orthorhombic Fe2 K1 Ni1 (No. 63)
functional: DFT-r2SCAN
total spin moment: 0.00 μB/formula unit

trigonal C2 Lu1 Mn2 (No. 164)
functional: DFT-r2SCAN
magnetic moment: 0.00 μB/formula unit

orthorhombic Gd1 La1 Pd1 Te3 (No. 63)
functional: DFT-r2SCAN
magnetic moment per formula unit: 7.00 μB

trigonal Mo2 Na2 O9 Ti1 (No. 158)
functional: DFT-r2SCAN
magnetic moment: 0.00 μB per formula unit

monoclinic Bi4 Ge5 O18 Pb1 (No. 6)
functional: r2SCANh
magnetic moment: 0.00 μB/formula unit

cubic Cr2 Hg1 S4 (No. 227)
functional: revTPSS
magnetic moment: 5.99 μB per formula unit

rock salt CaS (No. 225)
functional: HSE06+D3
total magnetic moment per formula unit: 0.00 μB

GaAlV2O6 (R3)
functional: r2SCAN+U
total magnetic moment: 4.0 μB/formula unit

orthorhombic Bi3 O7 Ru1 (No. 20)
functional: r2SCAN+rVV10
net magnetic moment: 0.00 μB/formula unit

Sr5Se14 (P-4)
functional: r2SCAN+rVV10
total magnetic moment: 0.00 μB per formula unit

LiGdSiS4 (I222)
functional: DFT-r2SCAN
magnetic moment: 0.00 μB per formula unit

hexagonal Ag1 Na2 Nb1 O2 (No. 187)
functional: DFT-r2SCAN
magnetic moment: 0.00 μB per formula unit